DFT results

According to DFT (PBE), cubic cupric chromite has a volumetric mass density of 5.30 g/cm3, an energy relative to competing phases of 27 meV atom⁻¹, a cohesive energy of 5.07 eV/atom and an electronic density of states at the Fermi level N(E_F) of 0.74 per eV per atom. Experimentally, CuCr2O4 (phase not stated) has a density of 5.4 g/cm³ (tetragonal crystals).